compound & space group & theory & result \\
\hline
Mg-In compound Mg$_{5}$In & P$\bar{6}$2m, no. 189 & r²SCAN & unscreened Drude ħω_p 7.06 eV; minimum unscreened plasma energy over polarizations 6.85 eV; lowest bulk plasmon energy 11.18 eV; localised surface plasmon Q factor (−ε$_{1}$/ε$_{2}$) for 633 nm light 2.6; solar absorptance α$_{s}$ (opaque) 12 %; visible transmittance T$_{vis}$ at a film thickness of 10 nm 20 % \\
Y8BSe3S4 & R-3m & r²SCAN & unscreened Drude ħω_p 3.03 eV; minimum unscreened plasma energy over polarizations 2.92 eV; lowest bulk plasmon energy 17.26 eV; localised surface plasmon Q factor (−ε$_{1}$/ε$_{2}$) for 633 nm light 0.46; solar absorptance α$_{s}$ (opaque) 51 %; visible transmittance T$_{vis}$ at a film thickness of 10 nm 64 % \\
LaAgIn3 & I4mm & r²SCAN & unscreened Drude ħω_p 3.63 eV; minimum unscreened plasma energy over polarizations 2.14 eV; lowest bulk plasmon energy 11.46 eV; localised surface plasmon Q factor (−ε$_{1}$/ε$_{2}$) for 633 nm light 0.13; solar absorptance α$_{s}$ (opaque) 39 %; visible transmittance T$_{vis}$ at a film thickness of 10 nm 19 % \\
zinc indium gallium germanide ZnIn$_{3}$Ga$_{3}$Ge$_{2}$ & P$\bar{6}$2m, no. 189 & r²SCAN & unscreened Drude ħω_p 6.79 eV; minimum unscreened plasma energy over polarizations 6.67 eV; lowest bulk plasmon energy 13.02 eV; localised surface plasmon Q factor (−ε$_{1}$/ε$_{2}$) for 633 nm light 1.1; solar absorptance α$_{s}$ (opaque) 17 %; visible transmittance T$_{vis}$ at a film thickness of 10 nm 8 % \\
rhodium selenide RhSe & Cmcm, no. 63 & r2SCAN+rVV10 & unscreened Drude ħω_p 3.92 eV; minimum unscreened plasma energy over polarizations 3.37 eV; lowest bulk plasmon energy 14.82 eV; solar absorptance α$_{s}$ (opaque) 52 %; visible transmittance T$_{vis}$ at a film thickness of 10 nm 36 %; width of the hyperbolic frequency range 0.79 eV \\
calcium palladium boride CaPd$_{12}$B$_{4}$ & Im$\bar{3}$, no. 204 & r²SCAN & unscreened Drude ħω_p 2.91 eV; localised surface plasmon Q factor (−ε$_{1}$/ε$_{2}$) for 633 nm light 0.20; solar absorptance α$_{s}$ (opaque) 44 %; visible transmittance T$_{vis}$ at a film thickness of 10 nm 28 %; mean imaginary part of the interband dielectric function from 800 to 2500 nm 33 \\
titanium ruthenium arsenide TiRuAs & Pnma, no. 62 & r²SCAN & unscreened Drude ħω_p 2.57 eV; minimum unscreened plasma energy over polarizations 2.22 eV; lowest bulk plasmon energy 22.25 eV; solar absorptance α$_{s}$ (opaque) 45 %; visible transmittance T$_{vis}$ at a film thickness of 10 nm 19 %; width of the hyperbolic frequency range 0.00 eV \\
magnesium nickel rhodium boride MgNiRh$_{2}$B & P4/mmm, no. 123 & r²SCAN & unscreened Drude ħω_p 3.46 eV; lowest bulk plasmon energy 16.15 eV; localised surface plasmon Q factor (−ε$_{1}$/ε$_{2}$) for 633 nm light 0.05; solar absorptance α$_{s}$ (opaque) 41 %; visible transmittance T$_{vis}$ at a film thickness of 10 nm 18 %; width of the hyperbolic frequency range 0.00 eV \\
PdPt3Au & C2/m & r²SCAN & unscreened Drude ħω_p 5.23 eV; minimum unscreened plasma energy over polarizations 3.59 eV; localised surface plasmon Q factor (−ε$_{1}$/ε$_{2}$) for 633 nm light 1.3; solar absorptance α$_{s}$ (opaque) 20 %; visible transmittance T$_{vis}$ at a film thickness of 10 nm 23 %; width of the hyperbolic frequency range 0.00 eV \\
Y2Cu3AgAl4 & P-4m2 & r²SCAN & unscreened Drude ħω_p 5.75 eV; minimum unscreened plasma energy over polarizations 5.16 eV; lowest bulk plasmon energy 13.64 eV; localised surface plasmon Q factor (−ε$_{1}$/ε$_{2}$) for 633 nm light 1.0; solar absorptance α$_{s}$ (opaque) 35 %; visible transmittance T$_{vis}$ at a film thickness of 10 nm 47 % \\
Rh-Cu compound Rh$_{4}$Cu$_{5}$ & I4/mmm, no. 139 & r²SCAN & unscreened Drude ħω_p 4.37 eV; lowest bulk plasmon energy 22.57 eV; localised surface plasmon Q factor (−ε$_{1}$/ε$_{2}$) for 633 nm light 0.61; solar absorptance α$_{s}$ (opaque) 27 %; visible transmittance T$_{vis}$ at a film thickness of 10 nm 18 %; width of the hyperbolic frequency range 0.00 eV \\
Mg-Ru-Ga compound Mg$_{2}$RuGa$_{3}$ & Cmcm, no. 63 & r²SCAN & unscreened Drude ħω_p 4.12 eV; minimum unscreened plasma energy over polarizations 3.54 eV; lowest bulk plasmon energy 15.09 eV; solar absorptance α$_{s}$ (opaque) 47 %; visible transmittance T$_{vis}$ at a film thickness of 10 nm 23 %; width of the hyperbolic frequency range 0.00 eV \\
Sr-Au-Ga compound Sr$_{2}$Au$_{5}$Ga$_{2}$ & P4/mmm, no. 123 & r²SCAN & unscreened Drude ħω_p 5.39 eV; minimum unscreened plasma energy over polarizations 4.90 eV; lowest bulk plasmon energy 11.49 eV; localised surface plasmon Q factor (−ε$_{1}$/ε$_{2}$) for 633 nm light 0.82; solar absorptance α$_{s}$ (opaque) 29 %; visible transmittance T$_{vis}$ at a film thickness of 10 nm 36 % \\
Y-Zr compound YZr$_{2}$ & Cmcm, no. 63 & r²SCAN & unscreened Drude ħω_p 2.89 eV; minimum unscreened plasma energy over polarizations 2.52 eV; lowest bulk plasmon energy 7.32 eV; localised surface plasmon Q factor (−ε$_{1}$/ε$_{2}$) for 633 nm light 0.08; solar absorptance α$_{s}$ (opaque) 40 %; visible transmittance T$_{vis}$ at a film thickness of 10 nm 19 % \\
C15 TaV$_{2}$ & - & r²SCAN & unscreened Drude ħω_p 3.32 eV; lowest bulk plasmon energy 21.02 eV; solar absorptance α$_{s}$ (opaque) 38 %; visible transmittance T$_{vis}$ at a film thickness of 10 nm 10 %; mean imaginary part of the interband dielectric function from 800 to 2500 nm 38 \\
Zr-Ir-Ga compound Zr$_{2}$Ir$_{5}$Ga & Pbam, no. 55 & r²SCAN & unscreened Drude ħω_p 2.66 eV; minimum unscreened plasma energy over polarizations 2.40 eV; lowest bulk plasmon energy 14.43 eV; solar absorptance α$_{s}$ (opaque) 45 %; visible transmittance T$_{vis}$ at a film thickness of 10 nm 16 %; width of the hyperbolic frequency range 0.00 eV \\
TiCo2Al3 & P4/mmm & r²SCAN & unscreened Drude ħω_p 3.37 eV; lowest bulk plasmon energy 18.32 eV; solar absorptance α$_{s}$ (opaque) 46 %; visible transmittance T$_{vis}$ at a film thickness of 10 nm 31 %; mean imaginary part of the interband dielectric function from 800 to 2500 nm 33 \\
palladium aluminum germanide Pd$_{4}$AlGe & Pmc2$_{1}$, no. 26 & r²SCAN & unscreened Drude ħω_p 3.63 eV; minimum unscreened plasma energy over polarizations 2.65 eV; lowest bulk plasmon energy 17.30 eV; localised surface plasmon Q factor (−ε$_{1}$/ε$_{2}$) for 633 nm light 0.34; solar absorptance α$_{s}$ (opaque) 40 %; visible transmittance T$_{vis}$ at a film thickness of 10 nm 25 % \\
RhPtCuZn & F-43m & r²SCAN & unscreened Drude ħω_p 6.07 eV; lowest bulk plasmon energy 17.83 eV; localised surface plasmon Q factor (−ε$_{1}$/ε$_{2}$) for 633 nm light 0.19; solar absorptance α$_{s}$ (opaque) 37 %; visible transmittance T$_{vis}$ at a film thickness of 10 nm 24 %; mean imaginary part of the interband dielectric function from 800 to 2500 nm 25 \\
Zr-Ti-Ir compound Zr$_{2}$TiIr$_{3}$ & Immm, no. 71 & r²SCAN & unscreened Drude ħω_p 3.86 eV; minimum unscreened plasma energy over polarizations 2.54 eV; lowest bulk plasmon energy 15.00 eV; solar absorptance α$_{s}$ (opaque) 45 %; visible transmittance T$_{vis}$ at a film thickness of 10 nm 18 %; width of the hyperbolic frequency range 0.00 eV \\
Y-Mg-Cu-Ga compound Y$_{2}$MgCu$_{4}$Ga$_{3}$ & P$\bar{4}$m2, no. 115 & r²SCAN & unscreened Drude ħω_p 5.21 eV; minimum unscreened plasma energy over polarizations 4.23 eV; lowest bulk plasmon energy 13.57 eV; localised surface plasmon Q factor (−ε$_{1}$/ε$_{2}$) for 633 nm light 1.4; solar absorptance α$_{s}$ (opaque) 32 %; visible transmittance T$_{vis}$ at a film thickness of 10 nm 50 % \\
Ba-Ag compound BaAg$_{5}$ & F$\bar{4}$3m, no. 216 & r²SCAN & unscreened Drude ħω_p 3.89 eV; lowest bulk plasmon energy 9.21 eV; localised surface plasmon Q factor (−ε$_{1}$/ε$_{2}$) for 633 nm light 0.66; solar absorptance α$_{s}$ (opaque) 36 %; visible transmittance T$_{vis}$ at a film thickness of 10 nm 39 %; mean imaginary part of the interband dielectric function from 800 to 2500 nm 32 \\
tantalum niobium molybdenum boride Ta$_{2}$NbMoB$_{4}$ & Amm2, no. 38 & r²SCAN & unscreened Drude ħω_p 5.05 eV; minimum unscreened plasma energy over polarizations 4.48 eV; lowest bulk plasmon energy 23.87 eV; localised surface plasmon Q factor (−ε$_{1}$/ε$_{2}$) for 633 nm light 0.06; solar absorptance α$_{s}$ (opaque) 41 %; visible transmittance T$_{vis}$ at a film thickness of 10 nm 23 % \\
Y-Mg-Ni compound YMgNi & Pmma, no. 51 & r²SCAN & unscreened Drude ħω_p 3.10 eV; minimum unscreened plasma energy over polarizations 2.30 eV; lowest bulk plasmon energy 12.54 eV; localised surface plasmon Q factor (−ε$_{1}$/ε$_{2}$) for 633 nm light 0.32; solar absorptance α$_{s}$ (opaque) 36 %; visible transmittance T$_{vis}$ at a film thickness of 10 nm 27 % \\